Computed values

Within r2SCAN+U, RaCoPoO$_6$ (C2, #5) is found to have a separation of the two highest valence bands in the VBM spin channel of 0.06 eV.
Ra$_2$PuS$_6$ (radium plutonium sulfide) (P4$_2$/nmc, #137) was studied in r2SCAN+rVV10, where its separation of the two highest valence bands in the VBM spin channel equals 0.02 eV.
Within r2SCAN+U, Ba$_3$CeCr$_2$O$_9$ (barium cerium chromium oxide) (C2, #5) is found to have a separation of the two highest valence bands in the VBM spin channel of 0.01 eV.
MnGeF$_6$ (R$\bar{3}$, #148) was studied in r2SCAN+U, where its separation of the two highest valence bands in the VBM spin channel equals 0.08 eV.